Computed values

r²SCAN shifted to the HSE06 gap gives SrSnTeO6 in P312 a n(0) of 1.78, an optical dielectric constant of 3.19, a real part of the complex refractive index at 589 nm of 1.81, a long-wavelength birefringence of 0.048, a birefringence Δn at 589 nm of 0.051 and an Abbe number (νd) of 45.
DFT (r2SCAN) gives orthorhombic MgHfPt₂ in Cmcm a Vzz at the Mg nucleus of 0.78 ×10²¹ V/m², an asymmetry parameter η of the Mg EFG tensor of 0.53, a modulus of the magnesium nuclear quadrupole coupling e²Qq/h of 3.74 MHz, a position of the highest-frequency peak in the magnesium NQR spectrum of 1.07 MHz and an asymmetry parameter η of the Hf EFG tensor of 0.53.
r²SCAN+rVV10 with HSE06 band edges predicts that SrZrN₂(101̄4) covered by palladium(111) (remark: this method failed a lab check: a barrier's change between two metals on one substrate) has a Schottky barrier height for electrons of 0.253 eV and a Schottky barrier height for holes of 0.895 eV.
DFT (r2SCAN) gives orthorhombic CaCu₂Al₅ in Immm a modulus of elasticity in shear of 60.9 GPa, a modulus of elasticity of 148 GPa, a Poisson ratio of 0.22, a ρ_calc of 3.66 g cm⁻³, a bulk modulus of elasticity of 86.2 GPa and a universal anisotropy factor AU of 0.06.
CAM-B3LYP predicts that triclinic Pb₂V₂O₅(SeO₃)₂ in P1̄ (using the r²SCAN-relaxed structure) has a theoretical lowest direct bandgap of 6.73 eV.
r²SCAN+U gives monoclinic CaNi₃(P₂O₇)₂ in P2₁/c (evaluated at temperature T = 300 K) a lattice thermal conductivity κL of 3.3 W/(m K), an isotope-pure lattice thermal conductivity (LTC) of 3.3 W/(m K), a lattice thermal conductivity κL for 100 nm grains of 2.6 W/(m K), a phonon thermal diffusivity Dph of 1.3 mm²/s, a volumetric specific heat at constant volume of 2.47 MJ/(m³ K) and an anharmonic phonon linewidth as a percentage of phonon frequency (weighted by heat capacity) of 1.9.
DFT-PBEsol predicts that VZn3 in Pm-3m has a near-Fermi-level density of states (DOS, window half-width ≈ 0.2 eV) of 0.477 states/eV per atom, an avg. Fermi velocity vF of 3.730 10⁵ m/s, a G_VRH of 75.20 GPa, a polycrystalline Young's modulus (Hill) of 190.2 GPa, a stiffness matrix element C11 of 201.3 GPa and a stiffness matrix element C12 of 101.4 GPa.
r²SCAN+rVV10 with HSE06 band edges predicts that a bismuth oxyiodide/gallium germanium telluride heterobilayer (remark: this method failed a lab check: barrier for holes) has a ΔEv (GaGeTe relative to BiOI) of 1.587 eV.